DFT results

| Formula | Symmetry | Theory | Result |
|---|---|---|---|
| Zr10VBi5 | I422 | r²SCAN | elastic constant (C11) 194 GPa; elastic constant (C12) 82.7 GPa; elastic constant (C13) 57.1 GPa; elastic constant (C33) 169 GPa; elastic constant (C44) 36.3 GPa; elastic constant (C66) 71.0 GPa |
| Ag2 Ge1 Hg1 S4 | No. 7 | r²SCAN | elastic constant (C44) 12.9 GPa; elastic constant (C55) 14.2 GPa; elastic constant (C66) 12.9 GPa; elastic constant (C15) 1.0 GPa; elastic constant (C25) 0.1 GPa; elastic constant (C35) 0.6 GPa |